{"compound": "CoCrF6", "space_group": "#14", "system": "element: Co", "method": "PBEsol+U+V", "average linear-response Hubbard U [eV]": 6.64, "mean extended Hubbard parameter V for metal–ligand pairs (linear response) [eV]": 1.33, "fraction of d character at the top of the valence band in PBEsol+U+V [%]": 37}
{"compound": "MgCo4F10", "space_group": "#5", "system": "element: Co", "method": "PBEsol+U+V", "average linear-response Hubbard U [eV]": 6.89, "mean extended Hubbard parameter V for metal–ligand pairs (linear response) [eV]": 0.95, "fraction of d character at the top of the valence band in PBEsol+U+V [%]": 48}
{"compound": "LaFeO3 perovskite", "space_group": "#62", "system": "element: Fe", "method": "PBEsol+U+V", "average linear-response Hubbard U [eV]": 6.18, "mean extended Hubbard parameter V for metal–ligand pairs (linear response) [eV]": 0.93, "fraction of d character at the top of the valence band in PBEsol+U+V [%]": 12}
{"compound": "MoBr2F", "space_group": "Cmcm", "system": "element: Mo", "method": "PBEsol+U+V", "average linear-response Hubbard U [eV]": 3.65, "mean extended Hubbard parameter V for metal–ligand pairs (linear response) [eV]": 0.42, "fraction of d character at the top of the valence band in PBEsol+U+V [%]": 33}
{"compound": "Li2FeSiO4", "space_group": "I212121", "system": "element: Fe", "method": "PBEsol+U+V", "average linear-response Hubbard U [eV]": 7.10, "mean extended Hubbard parameter V for metal–ligand pairs (linear response) [eV]": 1.09, "fraction of d character at the top of the valence band in PBEsol+U+V [%]": 32}
{"compound": "Rb2LiFeF6", "space_group": "#225", "system": "element: Fe", "method": "PBEsol+U+V", "average linear-response Hubbard U [eV]": 4.63, "mean extended Hubbard parameter V for metal–ligand pairs (linear response) [eV]": 1.56, "fraction of d character at the top of the valence band in PBEsol+U+V [%]": 25}
{"compound": "Rb3Mn2Pd2F12", "space_group": "Cm", "system": "element: Pd", "method": "PBEsol+U+V", "average linear-response Hubbard U [eV]": 6.18, "mean extended Hubbard parameter V for metal–ligand pairs (linear response) [eV]": 1.42, "fraction of d character at the top of the valence band in PBEsol+U+V [%]": 40}
{"compound": "K2V3SbO10", "space_group": "Pna21", "system": "element: V", "method": "PBEsol+U+V", "average linear-response Hubbard U [eV]": 6.59, "mean extended Hubbard parameter V for metal–ligand pairs (linear response) [eV]": 1.57, "fraction of d character at the top of the valence band in PBEsol+U+V [%]": 39}
{"compound": "Sr2NbMoO6", "space_group": "#14", "system": "element: Mo", "method": "PBEsol+U+V", "average linear-response Hubbard U [eV]": 4.82, "mean extended Hubbard parameter V for metal–ligand pairs (linear response) [eV]": 1.29, "fraction of d character at the top of the valence band in PBEsol+U+V [%]": 51}
{"compound": "Hg2Ni3F12", "space_group": "#148", "system": "element: Ni", "method": "PBEsol+U+V", "average linear-response Hubbard U [eV]": 8.61, "mean extended Hubbard parameter V for metal–ligand pairs (linear response) [eV]": 1.25, "fraction of d character at the top of the valence band in PBEsol+U+V [%]": 10}